Simulation summary

r2SCAN with HSE06 band edges predicts that a S atom occupying a N lattice site in La3BO3N2 in Pnma, #62 (site 4c at 0.23 0.25 0.53, in the growth that favours it most) (remark: further charges may be stable) has a formation energy at the VBM for charge state 0 of 2.81 eV.
r2SCAN with HSE06 band edges predicts that H at an interstitial site in Na4AgF5 in Immm, #71 (in the growth that favours it most) has a formation energy at the VBM for charge state +1 of 0.94 eV, a formation energy at the VBM for charge state 0 of 3.37 eV and a formation energy at the VBM for charge state -1 of 5.47 eV.
r2SCAN with HSE06 band edges predicts that a Mo monovacancy in Mg3MoN4 in Pmn21, #31 (in equilibrium with the phases into which the crystal would decompose) (remark: further charges may be stable) has a formation energy at the VBM for charge state +4 of 2.73 eV, a formation energy at the VBM for charge state +3 of 2.69 eV, a formation energy at the VBM for charge state +2 of 2.77 eV, a formation energy at the VBM for charge state +1 of 4.77 eV, a formation energy at the VBM for charge state 0 of 7.47 eV and a formation energy at the VBM for charge state -1 of 10.76 eV.
r2SCAN with HSE06 band edges gives a La atom occupying a Sr lattice site in SrAs2O6 in P-31m, #162 (in the growth that favours it most) a formation energy at the VBM for charge state +1 of -3.01 eV and a formation energy at the VBM for charge state -1 of 7.20 eV.
r2SCAN with HSE06 band edges predicts that a H interstitial in CsOH in Pnma, #62 (in the growth that favours it most) has a formation energy at the VBM for charge state +1 of -2.38 eV and a formation energy at the VBM for charge state -1 of 5.35 eV.
r2SCAN with HSE06 band edges predicts that a N atom occupying an O lattice site in Bi25GaO39 in P1, #1 (site 1a at 0.32 0.53 0.42, in the growth that favours it most) has a formation energy at the VBM for charge state +1 of 2.93 eV, a formation energy at the VBM for charge state 0 of 3.43 eV and a formation energy at the VBM for charge state -1 of 4.40 eV.
r2SCAN with HSE06 band edges predicts that a Mg atom occupying a Cu lattice site in CuScHfSe4 in Imma, #74 (in the growth that favours it most) (remark: further charges may be stable) has a formation energy at the VBM for charge state +1 of -0.04 eV and a formation energy at the VBM for charge state 0 of 0.54 eV.
r2SCAN+rVV10 with HSE06 band edges predicts that a Cd-on-Te antisite defect in ordered Mg0.5Cd0.5Te in Pmc21, #26 (site 2a at 0 0.16 0.63, in the growth that favours it most) has a formation energy at the VBM for charge state +2 of 0.32 eV, a formation energy at the VBM for charge state +1 of 1.44 eV, a formation energy at the VBM for charge state 0 of 2.71 eV, a formation energy at the VBM for charge state -1 of 4.71 eV, a formation energy at the VBM for charge state -2 of 7.22 eV and a formation energy at the VBM for charge state -3 of 10.31 eV.